Computed values

| compound | space group | case | functional | density of states within about 0.2 eV of the Fermi level [states/eV per atom] |
|---|---|---|---|---|
| Ag4CuGaAs | P4/mmm | on the lattice of Pd4CuGaAs | PBEsol | 0.292 |